When nitratine (NaNO3) (No. 167) is calculated with r2SCAN meta-GGA, the r2SCAN band gap without spin-orbit coupling is 3.65 eV.

When the (0001) facet of CrAs (No. 194) (As termination above Cr) is calculated with r2SCAN meta-GGA, the work function Φ is 4.75 eV.

We ran r2SCAN meta-GGA on PbCu3InS4 (No. 40) and found that its enthalpy of formation is -0.45 eV per atom.

When Mo3Mn2 (No. 123) is calculated with SevenNet-l3i5 (machine-learned potential), the bulk modulus is 194 GPa.

We ran r2SCAN meta-GGA on CoPt (Cmcm) and found that its density of states at the Fermi energy including spin-orbit interaction is 0.63 per eV per atom and its E_coh with spin-orbit coupling is 4.99 eV per atom.

We ran HSE06 + SOC on p-type carriers in Ag2PdP2O7 (No. 15) and found that its thermoelectric power (TEP) at 900 K with doping of 1e+18 per cubic centimetre is 770 μV/K, its thermoelectric power (TEP) at 900 K with doping of 1e+19 per cubic centimetre is 572 μV/K, its thermoelectric power (TEP) at 900 K with doping of 1e+20 per cubic centimetre is 374 μV/K and its thermoelectric power (TEP) at 900 K with doping of 1e+21 per cubic centimetre is 180 μV/K.

When Pd3Ag (No. 25) is calculated with r2SCAN meta-GGA, the reflectance at 450 nm is 57 %, the reflectance at 550 nm is 60 %, the reflectance at 633 nm is 63 % and the reflectance at 650 nm is 64 %.

When Sc4RuCu2In (No. 166) is calculated with r2SCAN meta-GGA, the CIELAB lightness is 73, the CIE a* is -2, the colour coordinate b* is -1 and the CIELAB chroma C* is 2.

When a Ga(010) coating on TiSi(110) is calculated with r2SCAN+rVV10, the interfacial work of separation is 2.17 J m⁻², the work of adhesion (limited to the metal's work of cohesion) is 2.17 J m⁻² and the interfacial separation is 1.27 angstrom.

When YScSe3 (No. 146) (absolute temperature 600 K) is calculated with r2SCAN+rVV10, the lattice contribution to the thermal conductivity along a within one grain of size 100 nm is 1.4 W/(m·K), the phonon thermal conductivity in the b direction inside one 100 nm grain is 1.4 W/(m·K) and the phonon thermal conductivity in the c direction inside one 100 nm grain is 1.1 W/(m·K).

When CaLaMgTaO6 (P21) is calculated with derived from the RPA on formation and cohesion (on r2SCAN's orbitals), the formation energy per oxygen atom in the random phase approximation is -5.64 eV.

When ZnSn3Sb4 (R3m) is calculated with r2SCAN+rVV10, the n(Zn 3d) per atom summed over filled states is 10, the Zn 3d-band center vs. EF (occupied states) is -7.31 eV, the n(Sn 5s) per atom summed over filled states is 1.5, the Sn 5s-band center vs. EF (occupied states) is -7.55 eV, the n(Sn 5p) per atom summed over filled states is 2.4 and the Sn 5p-band center vs. EF (occupied states) is -3.45 eV.

We ran r2SCAN+rVV10 on the 119Sn Mössbauer spectrum of K3Na2SnP3 (Cmce) and found that its Sn isomer shift relative to CaSnO3 or SnO2 is 1.58 mm/s, its ΔEQ(Sn) is 0.66 mm/s, its electric field gradient Vzz at Sn is -7.30 ×10²¹ V/m² and its (Vxx − Vyy)/Vzz at the Sn site is 0.77.

When FrAmTe4 (No. 125) is calculated with HSE06 hybrid DFT, the calculated direct gap Eg^dir is 0.33 eV.

When Ru2IrO6 (No. 150) is calculated with r2SCAN meta-GGA, the magnitude of ms(Ir) with SOC is 0.12 μ_B and the total spin moment (SOC included) is 0.69 μB per formula unit.

When Cs2LiY(BH4)6 (Fm-3) is calculated with r2SCAN meta-GGA, the static dielectric constant ε0 is 11.0.

When Li2CuP2O7 (No. 15) is calculated with r2SCAN meta-GGA, the ratio of bulk to shear moduli (K/G) is 2.18, the speed of sound (longitudinal) is 5.50 km s⁻¹, the vt is 2.93 km s⁻¹, the average sound velocity is 3.28 km s⁻¹, the characteristic Debye temperature Θ is 423 K and the minimal lattice thermal conductivity (k_min) is 1.2 W/(m·K).

When Ba3Nb2O2(PO4)4 (No. 2) (absolute temperature 300 K) is calculated with r2SCAN meta-GGA, the lattice thermal conductivity along the a axis is 1.1 W/(m·K), the lattice thermal conductivity along [010] is 0.75 W/(m·K) and the lattice thermal conductivity κl in the c direction is 0.82 W/(m·K).

When Co2Sn3Te3 (R-3) is calculated with HSE06 hybrid DFT, the calculated band gap Eg is 1.07 eV.

When ZnBiP (I212121) is calculated with AM05, the calculated band gap Eg is 0.00 eV.

When La3Rh4Ga2 (C2/m) is calculated with r2SCAN meta-GGA, the ⟨q_Bader⟩(La) is 1.39 e, the ⟨q_Bader⟩(Rh) is -1.06 e and the ⟨q_Bader⟩(Ga) is 0.04 e.

When KNp(SO4)2 (P-1) is calculated with r2SCAN+U, the total magnetic moment per atom is 0.33 μB/atom.

We ran r2SCAN+U on Ba3YFe2O9 (No. 156) and found that its effective density of states for holes at T = 300 K is 7e+20 cm^-3, its energy separation to the next valence band of the same spin is 0.00 eV and its depth of the opposite-spin valence-band top below the VBM is 0.54 eV.

When C10H24Cl2GeP2 (No. 15) is calculated with HSE06 hybrid DFT, the calculated direct gap Eg^dir is 4.87 eV and the calculated electronic band gap Eg with SOC included is 4.82 eV.

We ran GGA-PBEsol on In5C3N (No. 186) (+1.5% biaxial strain parallel to (10-10)) and found that its strain energy Es is 3.624 meV atom⁻¹ and its half-trace of the in-plane stress tensor (compression negative) is 2.561 GPa.

We ran HSE06 hybrid DFT on Sc3Y2GaN6 (No. 156) (in the unit cell of Sc3In2GaN6) and found that its calculated band gap Eg is 3.01 eV.

We ran r2SCAN+U on KAlVF6 (No. 74) and found that its energy above hull (E_hull) is 7 meV atom⁻¹ and its density is 3.06 g cm⁻³.

We ran r2SCAN meta-GGA on BaScF6 (No. 166) and found that its average Bader volume of Ba is 23.0 Å³, its average Bader volume of Sc is 8.1 Å³ and its average Bader volume of F is 14.9 Å³.

We ran r2SCAN + SOC on n-type conduction in SrTiSiO5 (No. 15) and found that its thermoelectric power (TEP) at 900 K with doping of 1e+18 per cubic centimetre is -840 μV/K, its thermoelectric power (TEP) at 900 K with doping of 1e+19 per cubic centimetre is -641 μV/K, its thermoelectric power (TEP) at 900 K with doping of 1e+20 per cubic centimetre is -443 μV/K and its thermoelectric power (TEP) at 900 K with doping of 1e+21 per cubic centimetre is -248 μV/K.

We ran r2SCAN meta-GGA on LaY3Co8 (No. 160) and found that its resistivity–mean free path product along the worst axis is 32.1 ×10⁻¹⁶ Ω m² and its spin polarisation of the current is 36 %.

We ran r2SCAN meta-GGA on MnPt9Ga2 (No. 123) and found that its density of electronic states at εF is 0.79 per eV per atom.

When CsCeCdSe3 (No. 63) (absolute temperature 300 K) is calculated with r2SCAN+rVV10, the κ-weighted median phonon group velocity for transport along the least conductive direction is 0.83 km s⁻¹ and the median relaxation time of heat-carrying phonons along the lowest-κ direction is 12 ps.